First-principles data

1. GaTaO4 in Cmmm, #65: r²SCAN + spin-orbit coupling VB spin splitting 0.00 meV, linear-in-k valence-band spin-splitting parameter 0.00 eV Å, energy separation of the spin-split conduction bands 0.00 meV, SOC-induced spin-splitting parameter α (conduction band) 0.00 eV Å